formula, space group, method, result, lab value
Fe3Si2, "R-3m, rhombohedral", DFT (PBEsol), mass per unit volume 6.145 g/cc; mean nearest-neighbour distance 2.370 Å; lattice parameter a 4.834 Å; length of lattice vector c 17.92 Å; avg. NN distance at the Si site (9 neighbors) 2.467 Å, -
SbAs, "R3m, rhombohedral", optB86b-vdW, mass per unit volume 6.26 g/cc; DOS at EF 0.10 per eV per atom, "SbAs (allemontite, R-3m): density 6.2 g/cm³"
cubic CsPbF3, Pm-3m, r²SCAN+rVV10, mass per unit volume 5.96 g/cc; energy above the convex hull of competing phases 22 meV/atom; cohesive energy 4.03 eV/atom, density 6 g/cm³
Lu2Zr4O11, "Cm, monoclinic", DFT (r2SCAN), mass per unit volume 7.24 g/cc; energy above the convex hull of competing phases 3 meV/atom; cohesive energy 7.47 eV/atom, -